Computed values

compound & symmetry & case & functional & remark & surface energy [J/m2] \\
\hline
CrB-type YCo & Cmcm & (010) surface & DFT (r2SCAN) & - & 0.79 \\
Ga₆CdAs₄Se₄(100) slab & F4̄3m, No. 216 & - & r2SCAN+rVV10 & may be polar & 0.81 \\
TaSnGaO₆(110) slab & P4₂nm, No. 102 & - & DFT (r2SCAN) & - & 1.13 \\
IrOsY(110) slab & Imma, No. 74 & - & DFT (r2SCAN) & - & 2.23 \\
Ba₃IrC₃N₃(123̄0) slab & P6₃/m, No. 176 & - & DFT (r2SCAN) & - & 0.53 \\
Co₄YSm(100) slab & F4̄3m, No. 216 & - & DFT (r2SCAN) & - & 1.46 \\
Ga₂InB₂Sb₅(112̄0) slab & R3m, No. 160 & thickness t = 8.2 Å & DFT (PBEsol) & - & 0.38 \\
Ce2Ni5B4 & C2/m & (110) surface, ending in B over Ni & DFT (r2SCAN) & - & 1.72 \\
Ir₂LaO₆(21̄1̄2) slab & P3̄1m, No. 162 & - & DFT (r2SCAN) & - & 1.21 \\
AlFe₄CuS₈(311) slab & F4̄3m, No. 216 & - & DFT (r2SCAN) & - & 0.53 \\
Ta3B4 & Immm & (150) surface & DFT (r2SCAN) & - & 2.90 \\
CuRh₃(112̄0) slab & P6̄m2, No. 187 & thickness t = 8.0 Å & DFT-LDA & doubtful: it includes the strain energy of another functional's geometry & 2.68 \\
half-Heusler BiPdSc(331) slab & - & - & r2SCAN+rVV10 & may be polar & 1.48 \\
Al₃RuNb₂(101̄0) slab & P6₃/mmc, No. 194 & thickness t = 13.4 Å & MACE-MPA-0 (machine-learned potential) & - & 1.76 \\
ZnBa₃Sb₂O₉(0001) slab & P6₃/mmc, No. 194 & - & DFT (r2SCAN) & - & 0.93 \\
CoSn3 & Cmce & (100) surface, ending in 2 Sn over Co & DFT (r2SCAN) & - & 0.48 \\